Simulation summary

We ran HSE on tantalum iridium aluminum antimonide (Ta2Ir2AlSb) (I-42d) and found that its theoretical least direct gap is 1.24 eV, its theoretical band gap with spin-orbit coupling is 1.19 eV and its theoretical least direct gap with spin-orbit coupling is 1.19 eV.

When Pd2P2O7 (C2/c) is calculated with r²SCAN, the gap slope with pressure is 26.7 meV/GPa, the theoretical gap slope with log volume is -1.39 eV, the theoretical least direct gap slope with log volume is -1.03 eV and the hydrostatic bulk modulus is 52.1 GPa.

When a (001) slab of copper mercury oxide (Cu2HgO4) (I4_1/amd) (terminated by a half-occupied layer of Hg over 2 O, from the bulk band edges) is calculated with r²SCAN, the surface ionization energy is 5.85 eV.

When TaP4S4Cl5 (P-1) is calculated with r²SCAN+rVV10, the electron mass (at 16° from a) is 17 m_e, the electron mass (at 20° from the normal to the ac plane) is 28 m_e and the electron mass (at 20° from c) is 38 m_e.

We ran r²SCAN on CuAg4Ga4 (I4/mmm) and found that its states at the Fermi level is 0.28 per eV per atom.

We ran r²SCAN with HSE06 band edges on a silicon-site vacancy (V_Si) in MgSrBaSi2O7 (P2_1) (Wyckoff position 2a (0.44, 0.47, 0.6)) and found that its unpaired electrons (charge -4) is 0.00.

We ran r²SCAN on the FeB-type ZrSi(210) surface (terminated by Si over Zr) and found that its outer atoms move out from slab middle (Si) is 0.07 Å.

When Sn2Si4GeC (Pm) (shear strain of +2.25% between the [001] and [010] directions) is calculated with r²SCAN, the density of states within about 0.2 eV of the Fermi level is 0.082 states/eV per atom, the energy relative to the unstrained cell is 1.788 meV/atom and the shear stress is 1.218 GPa.

When BaMnOsO6 (P312) (-1.5% biaxial strain in the (0001) plane) is calculated with GGA-PBEsol, the net moment is 0.33 μB/atom.

When gallium-site hafnium (Hf_Ga) in cubic GaAs is calculated with r²SCAN with HSE06 band edges, the transition level above valence band (+1/0) is 1.25 eV and the transition level below conduction band (+1/0) is 0.10 eV.

When RuSi (Immm) is calculated with r²SCAN, the shear modulus is 117 GPa, the Young's modulus is 302 GPa, the Poisson ratio is 0.29, the density is 8.07 g/cm³, the hydrostatic bulk modulus is 236 GPa and the universal anisotropy index is 0.76. In the lab, RuSi (cubic) shows a density of 8.3 g/cm³ (from unit cell size, the other of two cubic modifications, X-ray powder diffraction).

When barium manganese iron phosphide (BaMnFeP2) (I-4m2) is calculated with r²SCAN+rVV10, the largest spin moment on one atom is 3.114 μB.

When plutonium zirconium oxide (Pu4ZrO10) (R-3m) is calculated with r²SCAN+U, the field gradient Vzz (Zr) is -6.10 ×10²¹ V/m², the field gradient's asymmetry (Zr) is 0.10, the quadrupole coupling size (Zr) is 26.0 MHz and the highest NQR line (Zr) is 7.77 MHz.

We ran r²SCAN on La on Ca's site next to interstitial F in CaF2 (Fm-3m) (remark: the host may rearrange around La_Ca–F_i(-1)) and found that its binding energy (positive if they attract) (La_Ca(0) + F_i(-1) → La_Ca–F_i(-1)) is 0.41 eV.

When Li3AgN4O12 (R32) is calculated with r²SCAN, the hole mass (in the ab plane) is 11 m_e and the hole mass (along c) is 10 m_e.

When Co3PdGeSi3 (R3) is calculated with PET-OMat-S (machine-learned potential), the energy of formation is -0.41 eV/atom.